Computed values

formula, symmetry, functional, volume of the unit cell (20 atoms) [Å³], volume per atom [Å³]
YAlO3, Imma, PBEsol, 201.9, 10.10